## rhombohedral BaSnGeSbAs (space group R3m)
AMSET without the carriers' screening of phonons (r2SCAN's bands fitted to HSE06's, with spin-orbit coupling) results
relative contribution of polar optical phonons to electron scattering in the pure crystal at 300 K: 90 %
AMSET peak σS² along the most favourable axis divided by σS² along the least favourable axis at equal n-type doping and 300 K: 11.3
n-type PF_max at 300 K (AMSET, best axis): 26.6 μW/(cm K²)
electrical conductivity σ calculated with AMSET for 10¹⁹ cm⁻³ electron doping at 300 K: 688 S/cm
AMSET-calculated mobility at 300 K for an electron concentration of 10¹⁹ cm⁻³: 421 cm² V⁻¹ s⁻¹